At the r2SCAN+SOC level, C3H9IN6O (P-1) shows a spin splitting ΔEVB of 0.00 meV, a k-linear spin-splitting coefficient of the valence band of 0.00 eV Å, a conduction band spin-splitting energy of 0.00 meV and a spin-splitting coefficient α for conduction electrons of 0.00 eV Å.